Formula, Symmetry, Functional, Remark, "ωLO,max [1/cm]"
CaFe2O4-type strontium yttrate, -, DFT (r2SCAN), -, 628
trirutile lithium hexafluorotitanate, -, DFT (r2SCAN), -, 719
MnK2Se2, "Ibam, no. 72", r2SCAN+rVV10 and HSE06, -, 244
CuDy2RbSe4, "Cmcm, no. 63", r2SCAN and r2SCAN+rVV10, -, 217
Al4MnZnSe8, "P-4, no. 81", r2SCAN+rVV10 and HSE06, -, 402
α-quartz-type gallium(III) arsenate, -, DFT (r2SCAN), -, 963
Ta2O5, Cm, DFT (r2SCAN), -, 954
Zn2HgMgSe4, "I-42m, no. 121", r2SCAN and r2SCAN+rVV10, -, 329
WZrCa2O6, "P21/c, no. 14", r2SCAN+U and HSE06, -, 721
V2MgO4, "C2/c, no. 15", r2SCAN+U and HSE06, -, 765
CaPS4, "P-1, no. 2", r2SCAN and r2SCAN+rVV10, -, 651
trigonal hafnium molybdate, "P-31c, no. 163", r2SCAN and r2SCAN+rVV10, has imaginary modes, 1028
tetragonal diruthenium trisilicide, -, DFT (r2SCAN), -, 527
Mg2Ga2S5, P-3m1, r2SCAN and r2SCAN+rVV10, -, 472
Bi2CaO4, "C2/m, no. 12", DFT (r2SCAN), -, 576
Al4Mn3YO12, "Im-3, no. 204", r2SCAN+U and HSE06, -, 788
CdMn2O4, I41/amd, r2SCAN+U and HSE06, -, 702
KHgC2N2I, "Cmcm, no. 63", r2SCAN and r2SCAN+rVV10, -, 2238
Sr3AlP3, Cmce, r2SCAN and r2SCAN+rVV10, -, 425
Ga3AlSe4, P63mc, r2SCAN and r2SCAN+rVV10, -, 418